Computed values

* NaHSe (R3m): LDA unit cell volume (hexagonal axes, 9 atoms) 158.3 Å³
* ThSe2Br2 (C2/m): r2SCAN+rVV10 volume of the conventional unit cell 645.4 Å³, number of atoms in the cell 20, volume per atom 32.27 Å³
* Ni3 Sn1 (I4/mmm): SevenNet-l3i5 (machine-learned potential) volume of the unit cell 207.5 Å³, number of formula units Z 4
* half-Heusler HfRhAs (F-43m): PBEsol conventional cell volume 217.4 Å³, number of atoms in the cell 12, volume per atom 18.11 Å³
* TlCdFBr2 (P21/m): r2SCAN+rVV10 cell volume V (Z = 2) 267.3 Å³, volume per atom 26.73 Å³
* B1 Mn1 Y1 (P4/nmm): r2SCAN volume of the conventional unit cell 100.6 Å³, number of atoms in the cell 6, volume per atom 16.76 Å³
* Mo1 Ta3 W2 (P2/m): PBEsol cell volume (6 atoms) 98.86 Å³
* Cd1 La2 Mg4 Pt1 (Amm2): HSE06 unit cell volume (Z = 2) 402.4 Å³
* C1 I1 N3 Y2 (Cmmm): r2SCAN volume of the unit cell (Z = 4) 476.6 Å³
* As2 Ba1 Zn2 (Fddd): r2SCAN+rVV10 volume of the unit cell 957.6 Å³, number of formula units Z 8, volume per atom 23.94 Å³
* Al2 N1 P1 (P3m1): PBEsol cell volume V (Z = 1) 59.76 Å³
* La1 O6 Rh1 Te1 (P-31c): r2SCAN+rVV10 unit cell volume 244.6 Å³, number of formula units Z 2